Computed values

Crystal; Space group; Theory; Cell volume V [Å³]; Number of atoms in the cell; Volume per atom [Å³]
Ni3Sn-type La3Al; P63/mmc; DFT-PBEsol; 234.3; 8; 29.28